{"formula": "ordered Sr0.5Ca0.5HCl", "sg": "P4mm", "xc": "DFT-r2SCAN", "average volume per atom [Å^3/atom]": 18}